Simulation summary

Ca2LaIr9 (space group R-3m) / r2SCAN / interband ε2 (0.5 eV): 136 / interband ε2 (0.75 eV): 73 / interband ε2 (1 eV): 56 / interband ε2 (1.25 eV): 45 / interband ε2 (1.5 eV): 45 / interband ε2 (2 eV): 32
tetragonal VMnIrGa (space group I-4m2) / r2SCAN / interband ε2 (3 eV): 19 / interband ε2 (5 eV): 9.4
tetragonal TiNiIr₂ (space group P4/mmm) / r2SCAN / interband ε2 (0.5 eV): 38 / interband ε2 (0.75 eV): 39 / interband ε2 (1 eV): 34 / interband ε2 (1.25 eV): 31 / interband ε2 (1.5 eV): 39 / interband ε2 (2 eV): 41
rhombohedral Ca₂Ag₉In (space group R-3m) / r2SCAN / interband ε2 (3 eV): 3.7 / interband ε2 (5 eV): 3.2
orthorhombic SrCaSnN (space group Cmcm) / r2SCAN / interband ε2 (0.5 eV): 0.23 / interband ε2 (0.75 eV): 1.2 / interband ε2 (1 eV): 4.8 / interband ε2 (1.25 eV): 4.4 / interband ε2 (1.5 eV): 4.3 / interband ε2 (2 eV): 7.7
hexagonal PtZn₂In (space group P6₃/mmc) / r2SCAN / interband ε2 (3 eV): 15 / interband ε2 (5 eV): 5.9
hexagonal TaRuBe (space group P-62m) / r2SCAN / interband ε2 (0.5 eV): 6.4 / interband ε2 (0.75 eV): 6.5 / interband ε2 (1 eV): 7.5 / interband ε2 (1.25 eV): 17 / interband ε2 (1.5 eV): 29 / interband ε2 (2 eV): 31
tetragonal BaIr₂P₂ (space group I4/mmm) / r2SCAN / interband ε2 (3 eV): 9.3 / interband ε2 (5 eV): 5.7
hexagonal SrIr₆SiAs₃ (space group P-6m2) / r2SCAN / interband ε2 (3 eV): 19 / interband ε2 (5 eV): 10
Sc4GaCBi (space group Cmcm) / r2SCAN / interband ε2 (0.5 eV): 26 / interband ε2 (0.75 eV): 27 / interband ε2 (1 eV): 21 / interband ε2 (1.25 eV): 22 / interband ε2 (1.5 eV): 24 / interband ε2 (2 eV): 13
YRu2Ga2B (space group P4/mmm) / r2SCAN / interband ε2 (3 eV): 14 / interband ε2 (5 eV): 9.7
monoclinic ScMgZn₁₁ (space group C2/m) / r2SCAN / interband ε2 (0.5 eV): 79 / interband ε2 (0.75 eV): 63 / interband ε2 (1 eV): 53 / interband ε2 (1.25 eV): 35 / interband ε2 (1.5 eV): 34 / interband ε2 (2 eV): 41
cubic W₃Ru (space group Pm-3n) / r2SCAN / interband ε2 (0.5 eV): 215 / interband ε2 (0.75 eV): 102 / interband ε2 (1 eV): 57 / interband ε2 (1.25 eV): 37 / interband ε2 (1.5 eV): 33 / interband ε2 (2 eV): 33
rhombohedral Sc₄Ru₂PtIn (space group R-3m) / r2SCAN / interband ε2 (3 eV): 13 / interband ε2 (5 eV): 10
TiNiAg (space group I4mm) / r2SCAN / interband ε2 (0.5 eV): 11 / interband ε2 (0.75 eV): 24 / interband ε2 (1 eV): 22 / interband ε2 (1.25 eV): 23 / interband ε2 (1.5 eV): 23 / interband ε2 (2 eV): 17
Li5Zn2Al2 (space group P-3m1) / r2SCAN / interband ε2 (3 eV): 18 / interband ε2 (5 eV): 3.4